Computed values

Co2NiB2 in Pnnm, No. 58; r2SCAN; total spin moment 0.00 μB/formula unit
CuBrCl in P2_1/m, No. 11; rVV10+SOC (remark: doubtful); magnetic moment 0.24 μB per formula unit
NiMn6SnO12 in Cm, No. 8; PBE+U (remark: another spin order may be lower); magnetic moment 24.0 μB/formula unit
Cs3Pu3SbSe8 in R-3m, No. 166; r2SCAN+rVV10; net moment per formula unit 14.00 μB
InScMn2O6 in P-3m1, No. 164; PBE (remark: another spin order may be lower); total magnetic moment 7.77 μB per formula unit
BaSrF4 in P4mm, No. 99; r2SCAN+rVV10; magnetic moment 0.00 μB per formula unit
La3Ga14Pb2 in I4/mmm; r2SCAN; total magnetic moment 0.00 μB/formula unit
EuNi3 in R-3m, No. 166; HSE06 (remark: another spin order may be lower); magnetic moment per formula unit 8.33 μB
Gd4C2NF in R3m, No. 160; r2SCAN (remark: the magnetic order is undecided); total magnetic moment per formula unit 28.0 μB
BaRh2Si2 in I4/mmm, No. 139; r2SCAN; total magnetic moment 0.00 μB/formula unit
MgMn3Te4 in P-4m2; HSE06; magnetic moment per formula unit 0.00 μB
Nb6AlSn in Pm-3, No. 200; r2SCAN (remark: the magnetic order is undecided); magnetic moment 1.31 μB per formula unit
Mn2TiSi in P4/mmm, No. 123; OFR2; magnetic moment 1.95 μB/formula unit
Ru2TiGe in P4/mmm; r2SCAN+rVV10; net magnetic moment 0.00 μB/formula unit
MnAm6Si2S14 in P3; r2SCAN; net magnetic moment 41.00 μB/formula unit
CuSiO3 in Pmma, No. 51; HSE06+D3(BJ) (remark: not the ground state); magnetic moment 1.0 μB/formula unit
MnNiIr2 in P4/mmm, No. 123; r2SCAN; magnetic moment per formula unit 3.15 μB
BaPt5In2 in Cmc2_1, No. 36; r2SCAN; total spin moment per formula unit 0.00 μB
CaPtRh2O6 in Cmcm, No. 63; r2SCAN; total magnetization 0.00 μB per formula unit
SrTiV3O10 in P-1, No. 2; r2SCAN+U (remark: the magnetic order is undecided); net moment per formula unit 1.00 μB
SrPo in Fm-3m; HSE06; magnetic moment 0.00 μB/formula unit
Ta4Os2Ge3 in Amm2, No. 38; r2SCAN; magnetic moment 0.00 μB per formula unit
Mg4TiTaN6 in C2, No. 5; r2SCAN; total spin moment per formula unit 0.00 μB
TiCoPo in F-43m, No. 216; r2SCAN; magnetic moment per formula unit 0.00 μB
La2Be2GeAs in P6_3mc, No. 186; r2SCAN; total spin moment per formula unit 0.00 μB
CsNaCo4As4 in Amm2, No. 38; r2SCAN; net magnetic moment per f.u. 0.00 Bohr magnetons
HfNbVTe6 in P3m1; MS-PBEl (remark: another spin order may be lower); total magnetic moment per formula unit 1.63 μB
Li16Ba6Pd7 in Fm-3m, No. 225; r2SCAN; net moment per formula unit 0.00 μB
Sr2MnFeO5 in I4mm, No. 107; r2SCAN; total spin moment 0.00 μB per formula unit
A15 Mo3Os in Pm-3n; r2SCAN; total spin moment per formula unit 0.00 μB
NiCuGa3 in P3m1, No. 156; r2SCAN; net magnetic moment per f.u. 0.00 Bohr magnetons
Ti16Ge5N12 in R3m, No. 160; r2SCAN; total magnetic moment 0.00 μB/formula unit